Computed values

crystal	space group	theory	result
Pd	R-3m	DFT-r2SCAN	unit-cell volume (hexagonal axes) 135.2 Å³; number of atoms in the cell 9
BeCdSi2As4	I-4	PET-MAD-S 1.6+D3(BJ) (machine-learned potential)	unit cell volume (Z = 2) 336.8 Å³
LaY3Ag4Te8	P1	DFT-r2SCAN	conventional cell volume (16 atoms) 493.2 Å³; volume per atom 30.83 Å³
SrIrGa3	I4mm	DFT-HSE06	volume of the conventional unit cell 206.0 Å³; number of formula units Z 2